formula & symmetry & method & remark & result \\
\hline
AuGaSe2 & #9 & r2SCAN+rVV10 & - & band gap pressure coefficient -92.8 meV/GPa; calculated slope of E_g versus the natural logarithm of volume 3.00 eV; calculated change in the smallest direct energy gap per unit volumetric strain 2.87 eV; bulk modulus −V(∂P/∂V) 32.3 GPa \\
Na7In3Se8 & P-1 & r2SCAN+rVV10 & - & band gap pressure coefficient -17.3 meV/GPa; calculated slope of E_g versus the natural logarithm of volume 0.42 eV; calculated change in the smallest direct energy gap per unit volumetric strain 0.42 eV; bulk modulus −V(∂P/∂V) 24.6 GPa \\
NaInF4 & #144 & r²SCAN & - & band gap pressure coefficient 22.3 meV/GPa; calculated slope of E_g versus the natural logarithm of volume -1.27 eV; calculated change in the smallest direct energy gap per unit volumetric strain -1.27 eV; bulk modulus −V(∂P/∂V) 57.1 GPa \\
NiRhRuO6 & P-31c & r2SCAN+U & - & band gap pressure coefficient -7.6 meV/GPa; calculated slope of E_g versus the natural logarithm of volume 1.10 eV; calculated change in the smallest direct energy gap per unit volumetric strain 1.08 eV; volume scaling exponent of the magnetic moment 0.65; bulk modulus −V(∂P/∂V) 145 GPa \\
As2Te3O11 & P-1 & r2SCAN+rVV10 & - & band gap pressure coefficient -16.4 meV/GPa; calculated slope of E_g versus the natural logarithm of volume 0.51 eV; calculated change in the smallest direct energy gap per unit volumetric strain 0.71 eV; bulk modulus −V(∂P/∂V) 31.3 GPa \\
Al5C3N & #186 & r²SCAN & - & band gap pressure coefficient -8.1 meV/GPa; calculated slope of E_g versus the natural logarithm of volume 1.43 eV; calculated change in the smallest direct energy gap per unit volumetric strain 1.29 eV; bulk modulus −V(∂P/∂V) 176 GPa \\
Ce(SeO3)2 & #14 & r²SCAN & - & band gap pressure coefficient 29.2 meV/GPa; calculated slope of E_g versus the natural logarithm of volume -1.15 eV; calculated change in the smallest direct energy gap per unit volumetric strain -1.16 eV; bulk modulus −V(∂P/∂V) 39.3 GPa \\
SbTeI & #12 & r2SCAN+rVV10 & - & band gap pressure coefficient -69.6 meV/GPa; calculated slope of E_g versus the natural logarithm of volume 1.36 eV; calculated change in the smallest direct energy gap per unit volumetric strain 2.07 eV; bulk modulus −V(∂P/∂V) 19.5 GPa \\
MgV2O2F6 & #1 & r2SCAN+U & - & band gap pressure coefficient -52.8 meV/GPa; calculated slope of E_g versus the natural logarithm of volume 1.91 eV; calculated change in the smallest direct energy gap per unit volumetric strain 1.90 eV; volume scaling exponent of the magnetic moment 0.09; bulk modulus −V(∂P/∂V) 36.3 GPa \\
CdSiN2 & #33 & r²SCAN & - & band gap pressure coefficient 29.7 meV/GPa; calculated slope of E_g versus the natural logarithm of volume -5.64 eV; calculated change in the smallest direct energy gap per unit volumetric strain -6.06 eV; bulk modulus −V(∂P/∂V) 190 GPa \\
Sr2FeRuO6 & #225 & r2SCAN+U & - & band gap pressure coefficient -3.6 meV/GPa; calculated slope of E_g versus the natural logarithm of volume 0.62 eV; calculated change in the smallest direct energy gap per unit volumetric strain 0.70 eV; volume scaling exponent of the magnetic moment 0.12; bulk modulus −V(∂P/∂V) 174 GPa \\
PbFCl-type NdSeF & - & r²SCAN & 4f levels left out & band gap pressure coefficient -25.9 meV/GPa; calculated slope of E_g versus the natural logarithm of volume 2.46 eV; calculated change in the smallest direct energy gap per unit volumetric strain 2.46 eV; bulk modulus −V(∂P/∂V) 94.9 GPa \\
Ni3PdO6 & #146 & r2SCAN+U & - & band gap pressure coefficient 6.1 meV/GPa; calculated slope of E_g versus the natural logarithm of volume -1.24 eV; calculated change in the smallest direct energy gap per unit volumetric strain -1.27 eV; volume scaling exponent of the magnetic moment 0.70; bulk modulus −V(∂P/∂V) 204 GPa \\
AgZn2F6 & #136 & r²SCAN & - & band gap pressure coefficient 6.8 meV/GPa; calculated slope of E_g versus the natural logarithm of volume -0.75 eV; calculated change in the smallest direct energy gap per unit volumetric strain -0.79 eV; volume scaling exponent of the magnetic moment 0.09; bulk modulus −V(∂P/∂V) 109 GPa \\
V3AsO9 & #9 & r²SCAN & - & band gap pressure coefficient -218 meV/GPa; calculated slope of E_g versus the natural logarithm of volume 1.83 eV; calculated change in the smallest direct energy gap per unit volumetric strain 1.75 eV; bulk modulus −V(∂P/∂V) 8.4 GPa \\
Ba2Cu3O4F2 & #139 & r²SCAN & - & band gap pressure coefficient 52.0 meV/GPa; calculated slope of E_g versus the natural logarithm of volume -2.12 eV; calculated change in the smallest direct energy gap per unit volumetric strain -0.81 eV; volume scaling exponent of the magnetic moment -0.03; bulk modulus −V(∂P/∂V) 40.7 GPa \\